First-principles data

According to r²SCAN, Sr2Ir3AuGa4 intermetallic [P-4m2] has an energy above hull of 70 meV/atom, a cohesive energy of 4.58 eV/atom, a states at Fermi level of 0.44 per eV per atom, an unenhanced Sommerfeld coefficient of 10.3 mJ/(mol K²), a density of 10.5 g/cm³ and a formation energy with spin-orbit coupling of -0.592 eV/atom. According to r²SCAN, Zr2CSb [P63/mmc] has an energy above hull of 13 meV/atom, a cohesive energy of 6.29 eV/atom, a states at Fermi level of 0.50 per eV per atom, an unenhanced Sommerfeld coefficient of 4.68 mJ/(mol K²), a density of 7.28 g/cm³ and a formation energy with spin-orbit coupling of -0.905 eV/atom. According to r²SCAN, cesium iridium tungsten oxide (CsIrWO6) [Imma] has an energy above hull of 38 meV/atom, a cohesive energy of 5.39 eV/atom, a states at Fermi level of 0.33 per eV per atom, an unenhanced Sommerfeld coefficient of 7.11 mJ/(mol K²), a density of 7.51 g/cm³ and a formation energy with spin-orbit coupling of -1.762 eV/atom. At the r²SCAN level, ZrTi2H4 [Fd-3m] shows an energy above hull of 0.0 meV/atom, a cohesive energy of 4.02 eV/atom, a states at Fermi level of 0.05 per eV per atom, an unenhanced Sommerfeld coefficient of 0.84 mJ/(mol K²) and a density of 4.73 g/cm³.